Computed values

Compound & Space group & Theory & Result \\
\hline
lithium thioindate & P3m1 & DFT (PBE) & unit cell volume 94.20 Å³; number of atoms in the cell 4 \\
BaWO₃ & Pm3̄m & r²SCAN+rVV10 & unit-cell volume (5 atoms) 65.71 Å³; volume per atom 13.14 Å³ \\
rhombohedral cesium germanium iodide & - & AM05 & unit cell volume (hexagonal axes, Z = 3) 653.2 Å³ \\
ScAl₂GaO₆ & R3 & DFT (PBEsol) & unit-cell volume (hexagonal axes) 284.3 Å³; number of atoms in the cell 30 \\
Ta4V2MnCo5 & Amm2 & DFT (PBEsol) & cell volume 308.1 Å³; number of atoms in the cell 24 \\
Ba3IrO5 & P4/mmm & r2SCAN meta-GGA & unit cell volume 150.5 Å³; number of atoms in the cell 9; volume per atom 16.72 Å³ \\
PbSn₂O₃ & P2₁/m & SevenNet-l3i5 (machine-learned potential) & volume of the conventional unit cell (12 atoms) 239.3 Å³; volume per atom 19.95 Å³ \\
Li₂AuBi & F4̄3m & DFT (PBE) & cell volume V 314.9 Å³; number of atoms in the cell 16; volume per atom 19.68 Å³ \\
BGO (bismuth germanate) & - & r2SCAN meta-GGA & conventional cell volume (76 atoms) 1172 Å³ \\
SrTiGeO5 & C2/c & r2SCAN meta-GGA & volume of the conventional unit cell (32 atoms) 408.0 Å³; volume per atom 12.75 Å³ \\
Li8SeS3 & Pm-3m & DFT (PBE) & unit cell volume (12 atoms) 192.9 Å³ \\
BaZnCu2P2 & P-3m1 & OFR2 & unit cell volume 105.6 Å³; number of formula units Z 1 \\